DFT results

Q: What does r2SCAN give for La2GeS5 in P21/c?
A: The isochoric heat capacity (50 K) is 53.6 J/(mol K), the isochoric heat capacity (100 K) is 114.4 J/(mol K), the isochoric heat capacity (200 K) is 165.6 J/(mol K), the isochoric heat capacity (298 K) is 182.4 J/(mol K), the isochoric heat capacity (600 K) is 195.2 J/(mol K) and the isochoric heat capacity (1000 K) is 197.6 J/(mol K).